Calculated properties

Compound & Symmetry & Case & Method & Result \\
\hline
ScPt2Zn4 & P42/mnm & - & DFT-r2SCAN & energy above hull (E$_{hull}$) 65 meV atom⁻¹; E$_{coh}$ 3.66 eV/atom; D(E$_F$) 0.38 per eV per atom; Sommerfeld parameter γ from the bare DOS at E$_F$ 6.23 mJ/(mol K²); density 10.38 g/cm^3; DFT+SOC formation energy -0.606 eV/atom \\
trigonal Y$_2$CF$_2$ & P-3m1 & - & DFT-r2SCAN & molar heat capacity at constant volume at 50 K 15.0 J/(mol K); molar heat capacity at constant volume at 100 K 50.0 J/(mol K); molar heat capacity at constant volume at 200 K 90.5 J/(mol K); molar heat capacity at constant volume at 298 K 106.5 J/(mol K); molar heat capacity at constant volume at 600 K 119.5 J/(mol K); molar heat capacity at constant volume at 1000 K 123.0 J/(mol K) \\
tetragonal Pt$_5$Pd$_2$Mg & I4/mmm & - & DFT-r2SCAN & energy above hull (E$_{hull}$) 0.0 meV atom⁻¹; E$_{coh}$ 5.14 eV/atom; D(E$_F$) 0.85 per eV per atom; Sommerfeld parameter γ from the bare DOS at E$_F$ 16.00 mJ/(mol K²); density 16.66 g/cm^3; DFT+SOC formation energy -0.333 eV/atom \\
LaY2Sb3 & Immm & - & r2SCAN+rVV10 & energy above hull (E$_{hull}$) 16 meV atom⁻¹; E$_{coh}$ 4.98 eV/atom; D(E$_F$) 0.10 per eV per atom; Sommerfeld parameter γ from the bare DOS at E$_F$ 1.50 mJ/(mol K²); density 6.03 g/cm^3; DFT+SOC formation energy -1.431 eV/atom \\
Rh2GeAs & P21/m & - & DFT-r2SCAN & energy above hull (E$_{hull}$) 9 meV atom⁻¹; E$_{coh}$ 5.00 eV/atom; D(E$_F$) 0.17 per eV per atom; Sommerfeld parameter γ from the bare DOS at E$_F$ 1.60 mJ/(mol K²); density 9.56 g/cm^3 \\
hexagonal Nb$_3$BaS$_6$ & P6$_3$/mcm & - & DFT-r2SCAN & energy above hull (E$_{hull}$) 0.0 meV atom⁻¹; E$_{coh}$ 5.52 eV/atom; D(E$_F$) 0.37 per eV per atom; Sommerfeld parameter γ from the bare DOS at E$_F$ 8.7 mJ/(mol K²); density 4.29 g/cm^3 \\
orthorhombic Rh$_4$Ca$_3$P$_4$ & Immm & - & DFT-r2SCAN & energy above hull (E$_{hull}$) 9 meV atom⁻¹; E$_{coh}$ 4.91 eV/atom; D(E$_F$) 0.39 per eV per atom; Sommerfeld parameter γ from the bare DOS at E$_F$ 10.1 mJ/(mol K²); density 5.71 g/cm^3 \\
Ru5Ir7 & Cm & - & DFT-r2SCAN & energy above hull (E$_{hull}$) 22 meV atom⁻¹; E$_{coh}$ 6.81 eV/atom; D(E$_F$) 0.93 per eV per atom; Sommerfeld parameter γ from the bare DOS at E$_F$ 26.3 mJ/(mol K²); density 18.41 g/cm^3; DFT+SOC formation energy -0.033 eV/atom \\
Cu6ScO8Cl & Fm-3m & - & DFT-r2SCAN & energy above hull (E$_{hull}$) 0.0 meV atom⁻¹; E$_{coh}$ 4.50 eV/atom; D(E$_F$) 0.12 per eV per atom; Sommerfeld parameter γ from the bare DOS at E$_F$ 4.5 mJ/(mol K²); density 5.28 g/cm^3 \\
orthorhombic Al$_6$Ni$_6$Zr & Immm & - & DFT-r2SCAN & energy above hull (E$_{hull}$) 68 meV atom⁻¹; E$_{coh}$ 4.85 eV/atom; D(E$_F$) 0.48 per eV per atom; Sommerfeld parameter γ from the bare DOS at E$_F$ 14.6 mJ/(mol K²); density 5.97 g/cm^3 \\
orthorhombic GaPd$_2$Mg$_2$Sc & Pmc2$_1$ & - & DFT-r2SCAN & energy above hull (E$_{hull}$) 55 meV atom⁻¹; E$_{coh}$ 3.74 eV/atom; D(E$_F$) 0.45 per eV per atom; Sommerfeld parameter γ from the bare DOS at E$_F$ 6.36 mJ/(mol K²); density 5.80 g/cm^3 \\
MgMnIn4S8 & R3m & - & DFT-r2SCAN & molar heat capacity at constant volume at 50 K 84 J/(mol K); molar heat capacity at constant volume at 100 K 192 J/(mol K); molar heat capacity at constant volume at 200 K 290 J/(mol K); molar heat capacity at constant volume at 298 K 319 J/(mol K); molar heat capacity at constant volume at 600 K 342 J/(mol K); molar heat capacity at constant volume at 1000 K 346 J/(mol K) \\
Zr2V2Ru & I4/mmm & - & DFT-r2SCAN & energy above hull (E$_{hull}$) 66 meV atom⁻¹; E$_{coh}$ 5.66 eV/atom; D(E$_F$) 0.66 per eV per atom; Sommerfeld parameter γ from the bare DOS at E$_F$ 7.75 mJ/(mol K²); density 7.42 g/cm^3 \\
orthorhombic NbCu$_2$KS$_4$ & Ama2 & - & DFT-r2SCAN & 50 K vibrational entropy 41.6 J/(mol K); 100 K vibrational entropy 103.2 J/(mol K); 200 K vibrational entropy 200.8 J/(mol K); 298 K vibrational entropy 269.6 J/(mol K); 600 K vibrational entropy 402.4 J/(mol K); 1000 K vibrational entropy 502.4 J/(mol K) \\
MgMnSc4S8 & R3m & - & DFT-r2SCAN & 50 K vibrational entropy 28 J/(mol K); 100 K vibrational entropy 106 J/(mol K); 200 K vibrational entropy 266 J/(mol K); 298 K vibrational entropy 385 J/(mol K); 600 K vibrational entropy 616 J/(mol K); 1000 K vibrational entropy 791 J/(mol K) \\
hexagonal PtPdGe & P6$_3$mc & - & DFT-r2SCAN & energy above hull (E$_{hull}$) 23 meV atom⁻¹; E$_{coh}$ 5.03 eV/atom; D(E$_F$) 0.32 per eV per atom; Sommerfeld parameter γ from the bare DOS at E$_F$ 2.25 mJ/(mol K²); density 12.95 g/cm^3; DFT+SOC formation energy -0.450 eV/atom \\
La4CrGa12 & Im-3m & - & DFT-r2SCAN & energy above hull (E$_{hull}$) 101 meV atom⁻¹; E$_{coh}$ 3.68 eV/atom; D(E$_F$) 0.40 per eV per atom; Sommerfeld parameter γ from the bare DOS at E$_F$ 16.0 mJ/(mol K²); density 6.68 g/cm^3 \\
rhombohedral PdK$_4$P$_2$ & R-3m & - & PBEsol+DMFT & coefficient of the T-linear term in the electronic heat capacity 11.501 mJ/(mol K²) \\
rhombohedral CuV$_3$Sc$_2$ & R-3m & - & PBEsol+DMFT & coefficient of the T-linear term in the electronic heat capacity 22.770 mJ/(mol K²) \\
monoclinic Rh$_3$PtSe$_8$ & C2/m & - & r2SCAN+rVV10 & energy above hull (E$_{hull}$) 47 meV atom⁻¹; E$_{coh}$ 4.22 eV/atom; D(E$_F$) 0.45 per eV per atom; Sommerfeld parameter γ from the bare DOS at E$_F$ 12.7 mJ/(mol K²); density 8.00 g/cm^3; DFT+SOC formation energy -0.457 eV/atom \\
monoclinic Ge$_3$HfO$_8$ & P2/m & - & DFT-r2SCAN & lowest optical-branch frequency at the BZ center (negative for an imaginary mode) 117.2 cm⁻¹; linear CTE α$_{avg}$ (300 K) 4.051 10⁻⁶/K; mean Gruneisen parameter ⟨γ⟩ (300 K) 1.025; constant-pressure heat capacity at 300 K 212.5 J/(mol K); entropy at 298.15 K 186.6 J/(mol K) \\
tetragonal Pd$_2$GdLaP$_2$O$_2$ & P4mm & - & DFT-r2SCAN & energy above hull (E$_{hull}$) 55 meV atom⁻¹; E$_{coh}$ 5.63 eV/atom; D(E$_F$) 0.33 per eV per atom; Sommerfeld parameter γ from the bare DOS at E$_F$ 6.24 mJ/(mol K²); density 7.30 g/cm^3 \\
rhombohedral Pd$_4$HfMg$_2$Sc & R-3m & - & DFT-r2SCAN & energy above hull (E$_{hull}$) 0.0 meV atom⁻¹; E$_{coh}$ 4.55 eV/atom; D(E$_F$) 0.60 per eV per atom; Sommerfeld parameter γ from the bare DOS at E$_F$ 11.28 mJ/(mol K²); density 8.55 g/cm^3; DFT+SOC formation energy -0.772 eV/atom \\
orthorhombic Co$_2$MnHf$_2$ & Immm & - & DFT-r2SCAN & energy above hull (E$_{hull}$) 107 meV atom⁻¹; E$_{coh}$ 5.33 eV/atom; D(E$_F$) 0.67 per eV per atom; Sommerfeld parameter γ from the bare DOS at E$_F$ 7.85 mJ/(mol K²); density 11.37 g/cm^3; DFT+SOC formation energy -0.251 eV/atom \\
triclinic GeSbF$_5$ & P1 & - & r2SCAN+rVV10 & molar heat capacity at constant volume at 50 K 49.0 J/(mol K); molar heat capacity at constant volume at 100 K 92.4 J/(mol K); molar heat capacity at constant volume at 200 K 135.1 J/(mol K); molar heat capacity at constant volume at 298 K 152.6 J/(mol K); molar heat capacity at constant volume at 600 K 168.0 J/(mol K); molar heat capacity at constant volume at 1000 K 172.2 J/(mol K) \\
monoclinic Zn$_4$Pd$_2$Ba$_3$ & C2/m & - & DFT-r2SCAN & energy above hull (E$_{hull}$) 46 meV atom⁻¹; E$_{coh}$ 2.64 eV/atom; D(E$_F$) 0.57 per eV per atom; Sommerfeld parameter γ from the bare DOS at E$_F$ 12.15 mJ/(mol K²); density 6.17 g/cm^3 \\
PtCu6Au & P4/mmm & - & DFT-r2SCAN & energy above hull (E$_{hull}$) 0.0 meV atom⁻¹; E$_{coh}$ 4.17 eV/atom; D(E$_F$) 0.23 per eV per atom; Sommerfeld parameter γ from the bare DOS at E$_F$ 4.32 mJ/(mol K²); density 12.6 g/cm^3; DFT+SOC formation energy -0.114 eV/atom \\
tetragonal Ag$_4$CuPd$_4$ & I4/mmm & - & DFT-r2SCAN & energy above hull (E$_{hull}$) 42 meV atom⁻¹; E$_{coh}$ 3.57 eV/atom; D(E$_F$) 0.31 per eV per atom; Sommerfeld parameter γ from the bare DOS at E$_F$ 6.57 mJ/(mol K²); density 10.93 g/cm^3 \\
orthorhombic AlCu$_2$Pt$_2$Co & Fmm2 & at p = 6 GPa & PBEsol+DMFT & coefficient of the T-linear term in the electronic heat capacity 26.922 mJ/(mol K²) \\
triclinic MgAgF$_6$ & P-1 & - & DFT-r2SCAN & 50 K vibrational entropy 13.6 J/(mol K); 100 K vibrational entropy 50.4 J/(mol K); 200 K vibrational entropy 128.0 J/(mol K); 298 K vibrational entropy 189.6 J/(mol K); 600 K vibrational entropy 316.0 J/(mol K); 1000 K vibrational entropy 415.2 J/(mol K) \\
TaRuB & Pbam & - & DFT-r2SCAN & energy above hull (E$_{hull}$) 0.0 meV atom⁻¹; E$_{coh}$ 7.50 eV/atom; D(E$_F$) 0.51 per eV per atom; Sommerfeld parameter γ from the bare DOS at E$_F$ 3.60 mJ/(mol K²); density 13.43 g/cm^3; DFT+SOC formation energy -0.686 eV/atom \\
La3GeTe2 & Immm & - & r2SCAN+rVV10 & energy above hull (E$_{hull}$) 14 meV atom⁻¹; E$_{coh}$ 5.27 eV/atom; D(E$_F$) 0.36 per eV per atom; Sommerfeld parameter γ from the bare DOS at E$_F$ 5.16 mJ/(mol K²); density 6.27 g/cm^3; DFT+SOC formation energy -1.641 eV/atom \\